Calculated properties

Na9CoGe6O18 (space group R3c) | HSE06 | calculated minimum direct band gap: 4.61 eV | calculated band gap with SOC: 4.60 eV
Ba2ZnF6 (space group I4/mmm) | HSE06 | calculated minimum direct band gap: 8.12 eV
C11H9Cl2N3O (space group P-1) | r2SCAN+rVV10 | calculated minimum direct band gap: 3.02 eV
IrCdTlH6 (space group P312) | HSE06 | calculated minimum direct band gap: 3.03 eV | calculated band gap with SOC: 1.92 eV | calculated Eg^dir (with SOC): 2.53 eV
Ni2(TeO3)Cl2 (space group P2_1/m) | HSE06 | calculated minimum direct band gap: 3.89 eV | calculated band gap with SOC: 3.71 eV
Na3La3SnS8 (space group R-3m) | HSE06 | calculated minimum direct band gap: 1.84 eV | calculated band gap with SOC: 1.78 eV | calculated Eg^dir (with SOC): 1.78 eV
Nd4S3Br6 (space group C2/c) | HSE06 (remark: 4f levels left out) | calculated minimum direct band gap: 3.74 eV
MnSbO2At (space group P2_1/m) | HSE06 | calculated minimum direct band gap: 2.37 eV | calculated band gap with SOC: 1.48 eV
hexagonal yttrium trihydroxide | GW (G0W0 from r2SCAN) | calculated minimum direct band gap: 6.72 eV | Z_VBM: 0.79 | QP weight at the CBM: 0.86 | calculated band gap with SOC: 6.72 eV | calculated Eg^dir (with SOC): 6.72 eV
FrK2Yb(PO4)2 (space group P-3m1) | HSE06 | calculated minimum direct band gap: 4.41 eV
Cu2OsCl6 (space group R-3) | HSE06 | calculated minimum direct band gap: 1.21 eV
AgTiF6 (space group P-1) | GW (G0W0 from r2SCAN) | calculated minimum direct band gap: 3.54 eV | Z_VBM: 0.70 | QP weight at the CBM: 0.70
Rb5Li6B11O22 (space group C2) | vdW-DF3-opt2 | calculated minimum direct band gap: 4.41 eV
Sr2TeO5 (space group Cmcm) | HSE06 | calculated minimum direct band gap: 4.04 eV | calculated band gap with SOC: 3.96 eV | calculated Eg^dir (with SOC): 4.05 eV
NaP15 (space group P-1) | HSE06 | calculated minimum direct band gap: 2.18 eV | calculated band gap with SOC: 2.04 eV
NaTlFeCl5 (space group C2/c) | HSE06 | calculated minimum direct band gap: 2.69 eV | calculated band gap with SOC: 2.68 eV
KLaCdBr6 (space group P-31c) | HSE06 | calculated minimum direct band gap: 4.77 eV | calculated band gap with SOC: 4.63 eV | calculated Eg^dir (with SOC): 4.63 eV
CaCuIrO5 (space group P1) | HSE06 | calculated minimum direct band gap: 0.63 eV
FrHCl2 (space group Immm) | HSE06 | calculated minimum direct band gap: 6.33 eV | calculated band gap with SOC: 6.32 eV | calculated Eg^dir (with SOC): 6.32 eV
Pb2Cu(PO4)2 (space group C2/m) | HSE06 | calculated minimum direct band gap: 4.07 eV | calculated band gap with SOC: 4.01 eV
Cu5FeSc2Ga3AlO13 (space group P3m1) | r2SCAN+U | calculated minimum direct band gap: 1.14 eV
KNaLaNbO5 (space group P4/nmm) | HSE06 | calculated minimum direct band gap: 5.12 eV | calculated band gap with SOC: 5.07 eV
C16H8Cl2CuN2O4 (space group P21) | r2SCAN+rVV10 | calculated minimum direct band gap: 1.37 eV
RbTiF4 (space group P4/mbm) | HSE06 | calculated minimum direct band gap: 3.47 eV